Simulation summary

Crystal	Space group	Theory	Result
LiHF<sub>2</sub> (lithium hydrogen difluoride)	R-3m	SevenNet-0 (machine-learned potential)	volume of the unit cell (hexagonal axes, Z = 3) 107.2 Å³; volume per atom 8.932 Å³
Zr11Ni4Au9	Cmmm	r2SCAN	volume of the unit cell 880.8 Å³; number of atoms in the cell 48
NiSi	Fm-3m	BEEF-vdW	volume of the unit cell (8 atoms) 107.3 Å³
Si4B3O11N	P-6	r2SCAN	volume of the unit cell (19 atoms) 234.1 Å³
Si<sub>2</sub>(CN<sub>2</sub>)N<sub>2</sub>	Aea2	PBE	volume of the unit cell (Z = 4) 379.7 Å³; volume per atom 13.56 Å³
NaLiMn<sub>2</sub>Cl<sub>6</sub>	R3	PBEsol	volume of the unit cell (hexagonal axes) 636.0 Å³; number of formula units Z 3
Bi2Sb2Se3STe2	R3m	PET-OMAD-S+D3(BJ) (machine-learned potential)	volume of the unit cell (hexagonal axes) 1606 Å³; number of formula units Z 6
B2 ScIr	Pm-3m	r²SCANh	volume of the unit cell 32.94 Å³; number of formula units Z 1
BeZn<sub>3</sub>O<sub>4</sub>	Cm	PBE	volume of the unit cell (16 atoms) 174.6 Å³; volume per atom 10.91 Å³
Ni<sub>4</sub>AlPSe<sub>4</sub>	R-3m	r²SCAN+rVV10	volume of the unit cell (hexagonal axes, 30 atoms) 491.1 Å³; volume per atom 16.37 Å³
La<sub>2</sub>Rh<sub>7</sub>Ge<sub>3</sub>	P-6m2	r2SCAN	volume of the unit cell (12 atoms) 210.2 Å³; volume per atom 17.52 Å³
Sr<sub>3</sub>MnN<sub>3</sub>	P6<sub>3</sub>/m	r2SCAN	volume of the unit cell (Z = 2) 266.1 Å³